ZrTiNb<sub>2</sub>Mn<sub>8</sub> [No. 156] by r²SCAN (remark: doubtful: the cells may be in different spin or electronic states, so their differences needn't come from the stated change) -> unit cell volume 156.6 Å³, number of formula units Z 1
Y<sub>3</sub>MoSe<sub>6</sub> [No. 148] by GGA-PBEsol -> unit cell volume (hexagonal axes) 1469 Å³, number of formula units Z 6
LaMnGe3 [I4mm] by r²SCAN -> unit cell volume (10 atoms) 201.6 Å³, volume per atom 20.16 Å³
alpha-lithium metaaluminate by GGA-PBE -> unit cell volume (hexagonal axes, Z = 3) 100.6 Å³
Hf2TiSi2 [P4/mbm] by r²SCAN -> unit cell volume 171.1 Å³, number of formula units Z 2
Er₂AsBr₂ [P3̄m1] by r2SCAN+D4 -> unit cell volume 136.9 Å³, number of formula units Z 1
ZrTiV<sub>3</sub>Pt [No. 160] by HSE03 -> unit cell volume (hexagonal axes, 18 atoms) 281.3 Å³
ordered Sn<sub>0.25</sub>Si<sub>0.25</sub>Ge<sub>0.5</sub> [No. 160] by PET-MAD-S 1.6 (machine-learned potential) -> unit cell volume (hexagonal axes, 12 atoms) 300.1 Å³
CeHI<sub>2</sub> [No. 194] by LDA -> unit cell volume 212.5 Å³, number of atoms in the cell 8, volume per atom 26.56 Å³
MnVF6 [R-3] by GGA-PBE -> unit cell volume (hexagonal axes) 346.1 Å³, number of atoms in the cell 24
LuGaO<sub>3</sub> [No. 12] by WC -> unit cell volume (20 atoms) 241.3 Å³
A15 W<sub>3</sub>Si by GGA-PBEsol -> unit cell volume (Z = 2) 117.6 Å³